Calculated properties

Formula; Functional; Remark; Result
film of PtAs₂ (100) (Pa3̄) on PbS (100) (Fm3̄m); r2SCAN+rVV10 with HSE06 band edges; -; barrier height for electrons going from PbS to PtAs₂ 0.241 eV
film of CdS (100) (F4̄3m) on GaAs (100) (F4̄3m), lattice match 2; r2SCAN+rVV10 with dielectric-dependent hybrid r2SCAN band edges; this method missed its lab check; barrier height for electrons going from GaAs to CdS -0.15 eV